Computed values

Compound; Space group; Case; Method; Remark; Result; lab value
Tl₃SmAc₂Se₆; C2/m, no. 12; -; r2SCAN+rVV10; 4f levels left out; "energy above hull 26 meV/atom; density 7.23 g/cm³; formation energy with spin-orbit coupling -1.578 eV/atom"; -
Ba8IrPt2In; P2/m; -; r²SCAN; -; "nearest neighbours (Ba–Ir) 3.03 Å; nearest neighbours (Ba–Pt) 3.16 Å; nearest neighbours (Ba–In) 3.45 Å"; -
ZnTe₆O₁₃; R-3, no. 148; at 300 K; r²SCAN; -; "lattice thermal conductivity (a) 1.4 W/(m K); lattice thermal conductivity (b) 1.4 W/(m K); lattice thermal conductivity (c) 1.1 W/(m K)"; -
La₇IrPt₄; Cm, no. 8; -; r²SCAN; metallic, and in good metals electrons carry most of the heat; "bulk over shear modulus 3.57; longitudinal sound speed 2.95 km/s; transverse sound speed 1.33 km/s; mean sound speed 1.50 km/s; Debye temperature 145 K; minimum lattice thermal conductivity 0.33 W/(m K)"; -
AgTe₂Se₄; P-1, no. 2; -; r2SCAN+rVV10; -; "elastic constant (C45) 0.8 GPa; elastic constant (C46) 0.6 GPa; elastic constant (C56) -2.3 GPa"; -
AlB₂N₃; Cmc2₁, no. 36; +3% biaxial strain in the (001) plane, other dimensions held; r²SCAN; -; "mean distance to the nearest neighbour 1.637 Å; shortest distance from B to its first shell of neighbours 1.585 Å; longest distance from B to its first shell of neighbours 1.690 Å"; -
Ag₂Al₂TeS₃; C2, no. 5; Te vacancy (VTe); r2SCAN with HSE06 band edges; -; "zero phonon line (hole capture at charge -1) 1.93 eV; relaxation energy (hole capture at charge -1) 0.39 eV; mean phonon energy (hole capture at charge -1) 27 meV; classical barrier to nonradiative capture (hole capture at charge -1) 1.55 eV; emission peak if radiative (hole capture at charge -1) 1.54 eV; emission width at 300 K (hole capture at charge -1) 0.35 eV"; -
BaPt₂Ga₂; P4/nmm, no. 129; neutral Pt vacancy (VPt) (5-fold site), 30-atom cell; HSE06; -; density of states within about 0.4 eV of the Fermi level 0.428 states/eV per atom; -
ZrHTeI; R3m, no. 160; -; r2SCAN+rVV10; -; "electron density of states mass 3.0 m_e; effective density of conduction states at 300 K 1.3e+20 per cm³; distance to the next conduction band 0.57 eV; hole mass 0.67 m_e; hole density of states mass 2.6 m_e; effective density of valence states at 300 K 1.1e+20 per cm³"; -
LaPdCu₄; F-43m, no. 216; -; r²SCAN; -; "states at the Fermi level per eV per atom of its element (La 5d) 1.48; states at the Fermi level per eV per atom of its element (La 4f) 0.093; states at the Fermi level per eV per atom of its element (Pd 4d) 0.14; states at the Fermi level per eV per atom of its element (Cu 3d) 0.16"; -
Ca₂ScO₃; P-3m1, no. 164; -; r2SCAN, for the best-conducting or the mean polarisation; -; "photon energy at which transitions between bands give an ε2 of 1 for the best-conducting or the mean polarisation 0.93 eV; energy of the lowest plasmon for the best-conducting or the mean polarisation 2.46 eV"; -
Li₉Mg₃(PO₄)₄F₃; P6₃, no. 173; -; r²SCAN; -; "electron density of states mass 0.60 m_e; effective density of conduction states at 300 K 1.2e+19 per cm³; distance to the next conduction band 0.92 eV; hole mass 9.7 m_e; hole density of states mass 8.0 m_e; effective density of valence states at 300 K 5.7e+20 per cm³"; -
GaSeF; Pnnm, no. 58; two-dimensional crystal, 1 layer; HSE06+D3; -; cleavage energy 0.3 J/m²; -
Ca₂BiSbO₆; R-3, no. 148; -; r²SCAN; -; bulk modulus 131 GPa; -
Mg₂Hg₂ZnTe₅; R3m, no. 160; -; r²SCAN; -; calculated smallest direct gap 0.699 eV; -
Sr₃CdO₄; Pm-3m, no. 221; -; DD-r2SCANH with spin-orbit coupling; -; excess of the least direct gap over the band gap by DD-r2SCANH 0.27 eV; -
MgSiO₃ post-perovskite; -; -; r²SCAN; -; bulk modulus 227 GPa; bulk modulus 205.4 GPa (post-perovskite, zero-pressure value from equation-of-state fit to high-pressure data, laser-heated diamond anvil cell)
Fr₂AmBr₄; I4/mmm, no. 139; -; r2SCAN+rVV10; -; "electrons per atom (filled shells, Am 6d) 1.3; electrons per atom (filled shells, Am 5f) 7.0; band centre from the valence band top (filled shells, Am 5f) -0.25 eV; electrons per atom (filled shells, Br 4p) 5.5; band centre from the valence band top (filled shells, Br 4p) -4.54 eV"; -
MgAg₂Zn₃; Fmmm, no. 69; -; r²SCAN; -; states at the Fermi level 0.21 per eV per atom; -
rock-salt AmSb; -; -; r2SCAN+rVV10; -; calculated band gap with spin-orbit coupling 0.00 eV; -
amorphous La54Ti46 oxide; -; -; r2SCAN+rVV10; "a learned potential made the glass; this method failed its lab check; its conductivities tend to be low"; Allen-Feldman thermal conductivity (600 K) 0.917 W/(m K); -
Sc₅Pd₄Pt; P4/mmm, no. 123; -; r²SCAN; -; "shear modulus 42.0 GPa; Young's modulus 113 GPa; Poisson ratio 0.35; density 7.87 g/cm³; hydrostatic bulk modulus 127 GPa; universal anisotropy index 0.07"; -
GeSi11; P31m; -; GFN1-xTB (tight binding); -; lowest optical phonon at the zone centre (negative if imaginary) 83.99 cm⁻¹; -
KSrN4; I41/amd; -; r2SCAN+rVV10; -; formation energy -0.5 eV per atom; -